{"compound": "MoSe2", "space_group": "Pa-3", "method": "BLYP", "remark": "another spin order may be lower", "net magnetic moment [μB per formula unit]": 1.77}
{"compound": "V12ReOs3", "space_group": "Pm-3m, no. 221", "method": "PBEsol", "net magnetic moment [μB per formula unit]": 0.00}
{"compound": "CaCd2F6", "space_group": "P-3m1, no. 164", "method": "r²SCAN", "net magnetic moment [μB per formula unit]": 0.00}
{"compound": "DyCuSb2", "space_group": "P4/nmm, no. 129", "method": "r²SCAN+SOC", "remark": "other calculations of this phase find no net moment", "net magnetic moment [μB per formula unit]": 4.67}
{"compound": "ThHfZrN4", "space_group": "Cmc21, no. 36", "method": "r²SCAN", "net magnetic moment [μB per formula unit]": 0.00}
{"compound": "Co3Ni2", "space_group": "C2/m, no. 12", "method": "LDA", "remark": "another spin order may be lower", "net magnetic moment [μB per formula unit]": 6.03}
{"compound": "L21 MnNi2Si", "method": "rSCAN", "net magnetic moment [μB per formula unit]": 4.20}
{"compound": "CoMg3O4", "space_group": "Pm, no. 6", "method": "LDA", "net magnetic moment [μB per formula unit]": 0.00}